First-principles data

* RhSi on top of Si(110), with Ti segregation: DFT-r2SCAN interfacial energy γ 0.82 J/m²
* Sr on top of 3C-SiC(110): DFT-r2SCAN interfacial energy γ 1.40 J/m²
* TiPdGe on top of Ge(110): DFT-r2SCAN interfacial energy γ 0.94 J/m²
* PdSn3 on top of GaN(000-1): DFT-r2SCAN interfacial energy γ 1.27 J/m²
* TaSi2 on top of Si(100), with Pt segregation: DFT-r2SCAN interfacial energy γ 1.18 J/m²
* ZrIr2 on α-Ga2O3(11-20): DFT-r2SCAN interfacial energy γ 0.55 J/m²
* PdTe2 on top of GaAs(100): DFT-r2SCAN interfacial energy γ 0.37 J/m²
* VSi2 on top of InGaP2(001): DFT-r2SCAN interfacial energy γ 1.45 J/m²
* V2B3 on top of β-Ga2O3(010): DFT-r2SCAN interfacial energy γ 2.30 J/m²
* Sn on top of N-terminated diamond(111): DFT-r2SCAN interfacial energy γ 3.47 J/m²
* HfIr3 on top of Si(110): DFT-r2SCAN interfacial energy γ -0.26 J/m²
* PdSi on top of Si(100), with Te segregation: DFT-r2SCAN interfacial energy γ 1.07 J/m²